Calculated properties

| formula | symmetry | case | method | remark | result |
|---|---|---|---|---|---|
| rhombohedral ordered CdSe0.25S0.75 | No. 160 | vacancy on the cadmium sublattice, site 3a: 0 0 0 | r²SCAN+rVV10 with HSE06 band edges | further charges may be stable | unpaired-electron count n_unp at a net charge of +2 0.00; unpaired-electron count n_unp at a net charge of -1 1; unpaired-electron count n_unp at a net charge of -2 0.00 |
| cubic ordered ZnSe0.875S0.125 | No. 216 | zinc-site iron, on the 16e position, fractional coordinates 0.62, 0.62, 0.62 | r²SCAN with HSE06 band edges | - | unpaired-electron count n_unp at a net charge of +1 5; unpaired-electron count n_unp at a net charge of 0 4; unpaired-electron count n_unp at a net charge of -1 3 |
| tetragonal MgGa2SiAs4 | No. 121 | vacancy on the gallium sublattice | r²SCAN with HSE06 band edges | further charges may be stable | unpaired-electron count n_unp at a net charge of +3 0.00; unpaired-electron count n_unp at a net charge of +1 0.00; unpaired-electron count n_unp at a net charge of -2 1; unpaired-electron count n_unp at a net charge of -3 0.00 |
| olivine-type Mg2SiS4 | No. 62 | silicon antisite on the magnesium site, site 4a: 0 0 0 | r²SCAN with HSE06 band edges | - | unpaired-electron count n_unp at a net charge of +2 0.00; unpaired-electron count n_unp at a net charge of +1 1; unpaired-electron count n_unp at a net charge of 0 0.00 |
| olivine-type Mg2SiSe4 | - | selenium-site nitrogen, 4c site (0.07, 0.25, 0.74) | r²SCAN with HSE06 band edges | further charges may be stable | unpaired-electron count n_unp at a net charge of 0 1; unpaired-electron count n_unp at a net charge of -1 0.00 |
| high-temperature clinoenstatite (magnesium metasilicate) | No. 15 | magnesium-site cerium, on the 4e position, fractional coordinates 0, 0.74, 0.25 | r²SCAN with HSE06 band edges | further charges may be stable | unpaired-electron count n_unp at a net charge of +2 0.00; unpaired-electron count n_unp at a net charge of +1 1; unpaired-electron count n_unp at a net charge of 0 2 |
| scheelite-type calcium selenate | - | oxygen-site chlorine | r²SCAN with HSE06 band edges | - | unpaired-electron count n_unp at a net charge of +1 0.00; unpaired-electron count n_unp at a net charge of 0 1; unpaired-electron count n_unp at a net charge of -1 0.00 |
| monoclinic rubidium tetrabromoaurate(III) (RbAuBr4) | No. 14 | rubidium-site strontium | r²SCAN+rVV10 with HSE06 band edges | further charges may be stable | unpaired-electron count n_unp at a net charge of +1 0.00; unpaired-electron count n_unp at a net charge of 0 1 |
| cubic ordered Ga0.25Al0.75N | No. 215 | vacancy on the gallium sublattice | r²SCAN with HSE06 band edges | - | unpaired-electron count n_unp at a net charge of -2 1; unpaired-electron count n_unp at a net charge of -3 0.00 |
| orthorhombic Zr3O3N2 | No. 63 | zirconium-site niobium, 8f site at (0, 0.14, 0.56) | r²SCAN with HSE06 band edges | further charges may be stable | unpaired-electron count n_unp at a net charge of +1 0.00; unpaired-electron count n_unp at a net charge of 0 1; unpaired-electron count n_unp at a net charge of -1 2; unpaired-electron count n_unp at a net charge of -3 0.00 |
| orthorhombic Ca5Ga2As6 | No. 55 | vacancy on the arsenic sublattice, Wyckoff position 4h (0.02, 0.41, 0.5) | r²SCAN with HSE06 band edges | - | unpaired-electron count n_unp at a net charge of +1 0.00; unpaired-electron count n_unp at a net charge of 0 1; unpaired-electron count n_unp at a net charge of -1 0.00 |
| monoclinic BaAsSe3 | No. 14 | selenium-site iodine, on the 4e position, fractional coordinates 0.36, 0.5, 0.27 | r²SCAN+rVV10 with HSE06 band edges | - | unpaired-electron count n_unp at a net charge of +1 0.00; unpaired-electron count n_unp at a net charge of 0 1; unpaired-electron count n_unp at a net charge of -1 0.00 |
| α-ZnP2 | P43212 | S on P's site, site 8b at 0.01 0.02 0.37 | r²SCAN with HSE06 band edges | - | unpaired-electron count n_unp at a net charge of +1 0.00; unpaired-electron count n_unp at a net charge of 0 1; unpaired-electron count n_unp at a net charge of -1 0.00 |
| Hg2P2Se6 | C2/c | N on Se's site, site 8f at 0.13 0.2 0.61 | r²SCAN+rVV10 with HSE06 band edges | further charges may be stable | unpaired-electron count n_unp at a net charge of 0 1; unpaired-electron count n_unp at a net charge of -1 0.00 |
| kermesite (antimony oxysulfide) | - | oxygen-site nitrogen, Wyckoff site 2i, x = 0.07, y = 0.91, z = 0.07 | r²SCAN+rVV10 with HSE06 band edges | - | unpaired-electron count n_unp at a net charge of +2 1; unpaired-electron count n_unp at a net charge of +1 0.00; unpaired-electron count n_unp at a net charge of 0 1; unpaired-electron count n_unp at a net charge of -1 0.00 |
| tetragonal ordered Mg0.25Cd0.25Zn0.5Se | No. 121 | zinc-site lithium | r²SCAN+rVV10 with HSE06 band edges | further charges may be stable | unpaired-electron count n_unp at a net charge of 0 1; unpaired-electron count n_unp at a net charge of -1 0.00 |